Q: What does DFT-r2SCAN give for ordered Ta0.8Nb0.2Ru (P4/mmm, tetragonal)?
A: The electric field gradient Vzz at Nb is -1.11 ×10²¹ V/m², the asymmetry parameter η of the Nb EFG tensor is 0.00, the Nb NQCC (absolute value) is 8.60 MHz and the highest Nb NQR frequency is 1.43 MHz.

Q: What does DFT-r2SCAN give for TaZrCeN3 (P21/m, monoclinic)?
A: The electric field gradient Vzz at Zr is 4.24 ×10²¹ V/m², the asymmetry parameter η of the Zr EFG tensor is 0.24, the Zr NQCC (absolute value) is 18.1 MHz, the highest Zr NQR frequency is 5.35 MHz, the electric field gradient Vzz at Ta is 8.01 ×10²¹ V/m² and the asymmetry parameter η of the Ta EFG tensor is 0.46.

Q: What does DFT-r2SCAN give for Zn2PtIr (P4/mmm, tetragonal)?
A: The electric field gradient Vzz at Zn is 2.00 ×10²¹ V/m², the asymmetry parameter η of the Zn EFG tensor is 0.67, the Zn NQCC (absolute value) is 5.90 MHz and the highest Zn NQR frequency is 1.65 MHz.

Q: What does r²SCAN+rVV10 give for Rb2SiCl5F (I4mm, tetragonal)?
A: The electric field gradient Vzz at F is 13.2 ×10²¹ V/m² and the asymmetry parameter η of the F EFG tensor is 0.00.

Q: What does r²SCAN+U give for layered LiCoO2 (R-3m)?
A: The electric field gradient Vzz at Li is 0.024 ×10²¹ V/m², the asymmetry parameter η of the Li EFG tensor is 0.00, the Li NQCC (absolute value) is 0.023 MHz, the highest Li NQR frequency is 0.011 MHz, the electric field gradient Vzz at Co is 0.043 ×10²¹ V/m² and the asymmetry parameter η of the Co EFG tensor is 0.00.

Task: estimate the DFT-r2SCAN result for Ag2LaO4 (C2/c, monoclinic).
Answer: electric field gradient Vzz at La 2.15 ×10²¹ V/m², asymmetry parameter η of the La EFG tensor 0.66, La NQCC (absolute value) 10.7 MHz and highest La NQR frequency 2.19 MHz

Task: estimate the DFT-r2SCAN result for AgSc2Y (Pnma, orthorhombic).
Answer: electric field gradient Vzz at Ag 9.85 ×10²¹ V/m² and asymmetry parameter η of the Ag EFG tensor 0.55

Task: estimate the DFT-r2SCAN result for Fe4LuGe2 (P42/mnm, tetragonal).
Answer: electric field gradient Vzz at Ge -2.38 ×10²¹ V/m², asymmetry parameter η of the Ge EFG tensor 0.22, Ge NQCC (absolute value) 11.3 MHz and highest Ge NQR frequency 1.87 MHz

Task: estimate the DFT-r2SCAN result for Zn11CuTi (C2/m, monoclinic).
Answer: electric field gradient Vzz at Ti -1.78 ×10²¹ V/m², asymmetry parameter η of the Ti EFG tensor 0.66, Ti NQCC (absolute value) 10.7 MHz, highest Ti NQR frequency 2.18 MHz, electric field gradient Vzz at Cu -0.96 ×10²¹ V/m² and asymmetry parameter η of the Cu EFG tensor 0.45

Task: estimate the DFT-r2SCAN result for TlAlW2O8 (P-3m1).
Answer: electric field gradient Vzz at Tl -7.80 ×10²¹ V/m², asymmetry parameter η of the Tl EFG tensor 0.00, electric field gradient Vzz at Al -0.043 ×10²¹ V/m², asymmetry parameter η of the Al EFG tensor 0.00, Al NQCC (absolute value) 0.151 MHz and highest Al NQR frequency 0.045 MHz

Task: estimate the DFT-r2SCAN result for YNi2Ge (P63/mmc).
Answer: electric field gradient Vzz at Ge 9.37 ×10²¹ V/m², asymmetry parameter η of the Ge EFG tensor 0.00, Ge NQCC (absolute value) 44.4 MHz and highest Ge NQR frequency 7.40 MHz

Q: What does DFT-r2SCAN give for Co7Fe (P4/mmm, tetragonal)?
A: The electric field gradient Vzz at Fe is -0.16 ×10²¹ V/m² and the asymmetry parameter η of the Fe EFG tensor is 0.00.

Task: estimate the r²SCAN+rVV10 result for GaY3S (P21/m, monoclinic).
Answer: electric field gradient Vzz at Ga 2.23 ×10²¹ V/m², asymmetry parameter η of the Ga EFG tensor 0.53, Ga NQCC (absolute value) 9.21 MHz, highest Ga NQR frequency 4.81 MHz, electric field gradient Vzz at S -1.05 ×10²¹ V/m² and asymmetry parameter η of the S EFG tensor 0.05

Task: estimate the r²SCAN+rVV10 result for InK2CsAs2 (Ibam, orthorhombic).
Answer: electric field gradient Vzz at Cs -16.2 ×10²¹ V/m², asymmetry parameter η of the Cs EFG tensor 0.17, Cs NQCC (absolute value) 1.35 MHz, highest Cs NQR frequency 0.287 MHz, electric field gradient Vzz at K -3.22 ×10²¹ V/m² and asymmetry parameter η of the K EFG tensor 0.38

Q: What does DFT-r2SCAN give for UPm2O6 (Immm, orthorhombic)?
A: The electric field gradient Vzz at U is -13.3 ×10²¹ V/m² and the asymmetry parameter η of the U EFG tensor is 0.64.

Q: What does DFT-r2SCAN give for Hf3CrSe6 (R-3, rhombohedral)?
A: The electric field gradient Vzz at Cr is -0.26 ×10²¹ V/m², the asymmetry parameter η of the Cr EFG tensor is 0.00, the Cr NQCC (absolute value) is 0.939 MHz, the highest Cr NQR frequency is 0.469 MHz, the electric field gradient Vzz at Se is 5.03 ×10²¹ V/m² and the asymmetry parameter η of the Se EFG tensor is 0.71.